DFT results

[r2SCAN] rhombohedral Y2CoTi2N5 (space group R-3m): heat of formation = -1.39 eV per atom
[r2SCAN] orthorhombic Ba10La2Cu3O6N6 (space group Immm): heat of formation = -1.59 eV per atom
[r2SCAN] tetragonal CuAl4 (space group I4/m): heat of formation = -0.02 eV per atom
[PBEsol] trigonal LaSc2NO2 (space group P-3m1): heat of formation = -2.73 eV per atom
[r2SCAN] Ca2AgRuO6 (space group R3): heat of formation = -1.74 eV per atom
[OFR2] monoclinic Nb2Se (space group C2/m) (remark: doubtful: it includes the strain energy of another functional's geometry): heat of formation = -0.59 eV per atom
[HSE06] brownmillerite Sr2In2O5 (space group Ima2): heat of formation = -2.15 eV per atom
[PBEsol] hexagonal NaPbSb (space group P6_3mc): heat of formation = -0.18 eV per atom
[PBEsol] Ti2FeIr2CoAl2 (space group P-4m2): heat of formation = -0.82 eV per atom
[r2SCAN] hexagonal Nd3MnSi5 (space group P-62m): heat of formation = -0.69 eV per atom
[MACE-MPA-0 (machine-learned potential)] monoclinic AgPbBr3 (space group Pm): heat of formation = -0.84 eV per atom
[r²SCAN+rVV10] Pb3SnGe4Te8 (space group R3m): heat of formation = -0.21 eV per atom
[r2SCAN] CaAg2HfO4 (space group Pbcn): heat of formation = -2.33 eV per atom
[r2SCAN] orthorhombic TlBaVO4 (space group Pnma): heat of formation = -2.59 eV per atom
[r2SCAN] orthorhombic Yb3Cu4Ge4 (space group Immm): heat of formation = -0.55 eV per atom
[r²SCAN+rVV10] orthorhombic CsGdMnS3 (space group Cmcm): heat of formation = -1.81 eV per atom